When lutetium aluminum zirconium oxide (LuAlZr2O7) (Imma) is calculated with DFT (r2SCAN), the cell volume V (44 atoms) is 528.3 Å³.
When Mo3S5Se (R3) is calculated with rev-vdW-DF2, the volume of the conventional unit cell (hexagonal axes, 27 atoms) is 502.5 Å³.
We ran DFT (r2SCAN) on La3IrCuNiAl3 (P-62m) and found that its conventional cell volume (18 atoms) is 375.4 Å³.
When AgAu2TeSe3Cl (Cm) is calculated with DFT (r2SCAN), the cell volume (Z = 2) is 437.2 Å³.